TiTaIrNi₅ (No. 25) (biaxially strained by -1% in the (010) plane) was studied in DFT (r2SCAN), where its first-shell Ir bond distance (max.) equals 2.645 Å and its strain component in the direction normal to (010) equals 0.954 %.